Computed values

TaRhCuGa (No. 216)
functional: DFT-HSE06
theoretical energy band gap: 0.41 eV